First-principles data

Within PBEsol, α-Ti3AlC2 is found to have a ρ(300 K) for 8 nm × 8 nm wire of 22.9 uOhm cm.